crystal & functional & result \\
\hline
P42/mnm GeO2(100) on R-3 MgPdF6(11-20) & r2SCAN+rVV10 & work of separation (WoS) 0.533 J/m2; minimum interfacial distance 1.96 Å; interface dipole barrier -0.195 eV \\
monoclinic HfZrO₄ (102) [ferroelectric hafnia (210)]/orthorhombic SiSe₂ (100) interface & r2SCAN+rVV10 & work of separation (WoS) 0.268 J/m2; minimum interfacial distance 2.80 Å; interface dipole barrier 0.250 eV \\
cubic Si (111)/cubic GaN (111)A interface, coincidence cell 2 & r2SCAN+rVV10 & work of separation (WoS) 3.62 J/m2; minimum interfacial distance 1.71 Å; interface dipole barrier -1.34 eV \\
tetragonal RuO₂ (101)/monoclinic Nb₂Se (001) interface & r2SCAN+rVV10 & work of separation (WoS) 2.04 J/m2; minimum interfacial distance 1.94 Å; interfacial contact potential 1.76 eV \\
Fm-3m LiF(100) on F-43m GaN(100) & r2SCAN+rVV10 & work of separation (WoS) 1.07 J/m2; minimum interfacial distance 1.94 Å; interface dipole barrier -1.46 eV \\
tetragonal ZnF₂ (100)/trigonal HfSe₂ (0001) interface & r2SCAN+rVV10 & work of separation (WoS) 0.244 J/m2; minimum interfacial distance 3.06 Å; interface dipole barrier 0.282 eV \\
cubic SiGe (110)/orthorhombic InGaN₂ (100) [wurtzite (11-20)] interface & r2SCAN+rVV10 & work of separation (WoS) 2.17 J/m2; minimum interfacial distance 1.72 Å; interface dipole barrier 0.93 eV \\
trigonal SrSb₂O₆ (112̄0)/trigonal La₂O₂Se (0001) interface & r2SCAN+rVV10 & work of separation (WoS) 1.68 J/m2; minimum interfacial distance 1.96 Å; interface dipole barrier 1.39 eV \\
cubic GaSb (111)A/orthorhombic BaBr₂ (001) interface & r2SCAN+rVV10 & work of separation (WoS) 0.36 J/m2; minimum interfacial distance 2.68 Å; interface dipole barrier 0.61 eV \\
hexagonal AlN (0001)A/trigonal HfS₂ (0001) interface & r2SCAN+rVV10 & work of separation (WoS) 1.21 J/m2; minimum interfacial distance 1.70 Å; interface dipole barrier -1.29 eV \\
orthorhombic LaYO₃ (100)/cubic Lu₂O₃ (110) interface & r2SCAN+rVV10 & work of separation (WoS) 1.58 J/m2; minimum interfacial distance 2.05 Å; interface dipole barrier 0.64 eV \\
trigonal SrMg₂Bi₂ (101̄1)/hexagonal BeO (112̄0) interface & r2SCAN+rVV10 & work of separation (WoS) 0.341 J/m2; minimum interfacial distance 2.26 Å; interface dipole barrier 0.564 eV \\